CsHg2P (I4_1/amd) / r²SCAN / cell volume (Z = 4): 728.8 Å³
Nb6PdPt (Pm-3) / r²SCAN / unit-cell volume: 138.2 Å³ / number of atoms in the cell: 8 / volume per atom: 17.27 Å³
Ti3MnNi12H4 (P4/mmm) / r²SCAN / cell volume (20 atoms): 190.6 Å³
LaAgSnSe3 (Pnma) / r2SCAN+rVV10 / cell volume (Z = 4): 627.1 Å³
Li2VF6 (P-1) / r2SCAN+rVV10 / volume of the conventional unit cell (36 atoms): 362.5 Å³
beryllium sulfide (P-3m1) / SevenNet-l3i5+D3(BJ) (machine-learned potential) / volume of the unit cell (Z = 2): 60.73 Å³ / volume per atom: 15.18 Å³
InAlAsBi (P3m1) / PBE+D3 / unit cell volume (Z = 1): 121.1 Å³
BaIn4Te7 (P4/mbm) / r2SCAN+rVV10 / cell volume (Z = 2): 783.6 Å³
Au5CoCu4Bi2 (Cm) / r²SCAN (remark: not the ground state) / cell volume: 419.0 Å³ / number of formula units Z: 2
Cu5GaSi2Se8 (P1) / r2SCANh / unit cell volume: 1009 Å³ / number of formula units Z: 3
CoAgCu3 (Imm2) / GGA-PBE / volume of the unit cell: 130.1 Å³ / number of formula units Z: 2
ZrTaCSn (P-3m1) / MACE-MPA-0 (machine-learned potential) / volume of the unit cell: 135.5 Å³ / number of atoms in the cell: 8 / volume per atom: 16.94 Å³
Sc3LiIn3Si2 (P-62m) / GGA-PBEsol / cell volume V (9 atoms): 169.3 Å³
Na2Ge2Se5 (Cmcm) / r2SCAN+rVV10 / conventional cell volume (Z = 8): 1961 Å³ / volume per atom: 27.24 Å³
ScGa2AlN4 (I-4) / GGA-PBEsol / unit-cell volume: 189.2 Å³ / number of formula units Z: 2
ordered Sc0.8In0.2N (Immm) / PET-OMAD-S (machine-learned potential) / volume of the conventional unit cell: 228.6 Å³ / number of atoms in the cell: 20
CsCl-type AgLa / GGA-PBEsol / conventional cell volume (2 atoms): 51.69 Å³
HfOTe (P4/nmm) / r²SCAN / unit cell volume: 121.9 Å³ / number of atoms in the cell: 6
HfAuGa (F-43m) / r²SCAN / volume of the unit cell (Z = 4): 241.2 Å³ / volume per atom: 20.10 Å³
CoB2SnO6 (R-3) / PBE+U / unit cell volume (hexagonal axes, 30 atoms): 299.1 Å³
HfSnSe (P4/nmm) / GGA-PBEsol / volume of the conventional unit cell (6 atoms): 126.1 Å³
TaPd (P4/nmm) / LAK / volume of the conventional unit cell: 68.95 Å³ / number of atoms in the cell: 4
WMoGa (I4mm) / rSCAN / conventional cell volume: 91.97 Å³ / number of atoms in the cell: 6 / volume per atom: 15.33 Å³
Sc8(CN2)3N6 (P-31m) / HSEsol / unit cell volume (Z = 1): 268.9 Å³
rock salt titanium nitride (Fm-3m) / LAK / volume of the unit cell: 78.08 Å³ / number of atoms in the cell: 8
Pt8Ge5As3Se8 (P1) / r²SCAN / unit cell volume: 453.1 Å³ / number of formula units Z: 1
BaSrCdP2 (Cmc2_1) / SevenNet-l3i5 (machine-learned potential) / cell volume V: 582.7 Å³ / number of atoms in the cell: 20 / volume per atom: 29.13 Å³
Mn2CoSi3 (Cmmm) / CHGNet 0.3.0 (machine-learned potential) (remark: doubtful: it relaxed to a cell whose proportions differ from the given one's by over 8%) / unit cell volume (Z = 2): 160.8 Å³
Na3Si3N5 (P-1) / r²SCAN / unit cell volume (Z = 2): 260.0 Å³
Li2CoSn (P-3m1) / GGA-PBE / unit cell volume (16 atoms): 265.9 Å³
HfGeSiO6 (P2) / GGA-PBEsol / unit cell volume (9 atoms): 162.1 Å³ / volume per atom: 18.01 Å³
C6H11F6N2P (P2_1/c) / rVV10 (remark: doubtful: two programs disagree under rVV10) / volume of the unit cell: 971.7 Å³ / number of atoms in the cell: 104